{"formula": "ordered Hg₀.₂₅Zn₀.₇₅S₀.₅Te₀.₅", "sg": "R3m", "xc": "DFT-r2SCAN", "lowest zone-centre optic mode frequency (negative when imaginary) [cm-1]": 18.96}